Computed values

We ran r²SCAN with HSE06 band edges on H vacancy in Li4CaB10O16(OH)4 [Pnc2] (site 4c at 0.32 0.12 0.36) (remark: further charges may be stable) and found that its number of unpaired electrons (q = 0) is 1 and its number of unpaired electrons (q = -1) is 0.00. We ran r²SCAN+rVV10 with HSE06 band edges on a missing Cd atom in ordered Cd0.75Zn0.25Se [P-43m] (remark: further charges may be stable) and found that its number of unpaired electrons (q = +2) is 0.00, its number of unpaired electrons (q = 0) is 0.00, its number of unpaired electrons (q = -1) is 1 and its number of unpaired electrons (q = -2) is 0.00. We ran r²SCAN with HSE06 band edges on an O interstitial in TiSi2O6 [C2/c] (remark: further charges may be stable) and found that its number of unpaired electrons (q = +2) is 2, its number of unpaired electrons (q = 0) is 0.00 and its number of unpaired electrons (q = -2) is 0.00. We ran r²SCAN+rVV10 with HSE06 band edges on a missing Zn atom in ordered Mg0.5Zn0.5Te [I-42d] (remark: further charges may be stable) and found that its number of unpaired electrons (q = -1) is 1 and its number of unpaired electrons (q = -2) is 0.00. We ran r²SCAN with HSE06 band edges on a H interstitial in CuSrSeF [P4/nmm] and found that its number of unpaired electrons (q = +1) is 0.00, its number of unpaired electrons (q = 0) is 1 and its number of unpaired electrons (q = -1) is 0.00. When a vanadium interstitial in VGaO4 [Cmcm] is calculated with r²SCAN with HSE06 band edges, the number of unpaired electrons (q = +5) is 0.00, the number of unpaired electrons (q = +4) is 1, the number of unpaired electrons (q = +2) is 1, the number of unpaired electrons (q = +1) is 4, the number of unpaired electrons (q = 0) is 5 and the number of unpaired electrons (q = -1) is 4. When Mg at the Al position in Al2CaTe4 [P4/nbm] (site 2d at 0.75 0.25 0.5) is calculated with r²SCAN+rVV10 with HSE06 band edges (remark: further charges may be stable), the number of unpaired electrons (q = 0) is 1 and the number of unpaired electrons (q = -1) is 0.00. We ran r²SCAN with HSE06 band edges on Nb at the Hf position in HfCu2Se3 [C2/m] and found that its number of unpaired electrons (q = +1) is 0.00 and its number of unpaired electrons (q = 0) is 1. We ran r²SCAN+rVV10 with HSE06 band edges on a missing H atom in C13H11ClCuN3 [Cmc21] (site 8b at 0.1 0.19 0.55) (remark: further charges may be stable) and found that its number of unpaired electrons (q = 0) is 1 and its number of unpaired electrons (q = -1) is 0.00. We ran r²SCAN with HSE06 band edges on an O interstitial in ordered Sn0.75Ge0.25O2 [Immm] and found that its number of unpaired electrons (q = +1) is 1 and its number of unpaired electrons (q = 0) is 0.00. We ran r²SCAN with HSE06 band edges on O vacancy in Y2Mo3O12 [P-421m] (site 8f at 0.04 0.81 0.1) (remark: further charges may be stable) and found that its number of unpaired electrons (q = +2) is 0.00, its number of unpaired electrons (q = +1) is 1 and its number of unpaired electrons (q = 0) is 0.00. When Co at the Ga position in GaAgS2 [Pna21] is calculated with r²SCAN with HSE06 band edges, the number of unpaired electrons (q = +1) is 5, the number of unpaired electrons (q = 0) is 4 and the number of unpaired electrons (q = -1) is 3. When an As antisite on the Ga site in wurtzite GaAs [P63mc] is calculated with r²SCAN with HSE06 band edges (remark: further charges may be stable), the number of unpaired electrons (q = +2) is 0.00, the number of unpaired electrons (q = +1) is 1 and the number of unpaired electrons (q = 0) is 0.00. We ran r²SCAN with HSE06 band edges on Ni on Ag's site in AgAuO2 [P21/c] and found that its number of unpaired electrons (q = +1) is 2 and its number of unpaired electrons (q = 0) is 1. We ran r²SCAN with HSE06 band edges on a missing Rh atom in RhSbAs [P21/c] (remark: further charges may be stable) and found that its number of unpaired electrons (q = 0) is 1. We ran r²SCAN+rVV10 with HSE06 band edges on Re on Mo's site in WMoSe4 [P-6m2] and found that its number of unpaired electrons (q = +1) is 0.00 and its number of unpaired electrons (q = 0) is 1.